Within r²SCAN, MoCr2Si (space group Ama2) is found to have an energy above hull of 64 meV/atom, a cohesive energy of 4.49 eV/atom, a states at Fermi level of 0.52 per eV per atom, an unenhanced Sommerfeld coefficient of 4.88 mJ/(mol K²) and a density of 7.44 g/cm³. Within PET-MAD, harmonic, on a structure that the potential relaxed and DFT didn't, monoclinic Zn4PF5 (space group P2, monoclinic) is found to have a ratio of the lowest phonon gap's upper edge to its lower (1 if there is no gap) by a learned potential of 1, a zero-point energy by a learned potential of 44.4 meV per atom and a vibrational entropy at 298 K by a learned potential of 270 J/(mol K). rhombohedral Ca4NiO5 (space group R-3m, rhombohedral) was studied in PET-OMat, harmonic, on a structure that the potential relaxed and DFT didn't, where its ratio of the lowest phonon gap's upper edge to its lower (1 if there is no gap) by a learned potential equals 1, its zero-point energy by a learned potential equals 52.6 meV per atom and its vibrational entropy at 298 K by a learned potential equals 211 J/(mol K). Within r²SCAN, CeV2Al20 (space group Fd-3m) is found to have an energy above hull of 0.0 meV/atom, a cohesive energy of 3.94 eV/atom, a states at Fermi level of 0.38 per eV per atom, an unenhanced Sommerfeld coefficient of 20.7 mJ/(mol K²) and a density of 3.46 g/cm³. Within PBEsol+DMFT, a (10-10)-oriented hexagonal V2CrB6 surface (space group P6/mmm, hexagonal) (8.9 Å film) is found to have an electronic heat capacity coefficient γ of 13.761 mJ/(mol K²). Within PBEsol+DMFT, cubic NiAlAs (space group F-43m, cubic) (on the lattice of NiAlP) is found to have an electronic heat capacity coefficient γ of 1.356 mJ/(mol K²). monoclinic Y3Pt7Ga4 (space group C2/m, monoclinic) was studied in r²SCAN, where its energy above hull equals 16 meV/atom, its cohesive energy equals 5.62 eV/atom, its states at Fermi level equals 0.39 per eV per atom, its unenhanced Sommerfeld coefficient equals 12.7 mJ/(mol K²), its density equals 12.83 g/cm³ and its formation energy with spin-orbit coupling equals -1.058 eV/atom. LaNiTeO6 (space group C2) was studied in r2SCAN+U, where its isochoric heat capacity (50 K) equals 27.0 J/(mol K), its isochoric heat capacity (100 K) equals 67.5 J/(mol K), its isochoric heat capacity (200 K) equals 131.4 J/(mol K), its isochoric heat capacity (298 K) equals 168.3 J/(mol K), its isochoric heat capacity (600 K) equals 207.0 J/(mol K) and its isochoric heat capacity (1000 K) equals 217.8 J/(mol K).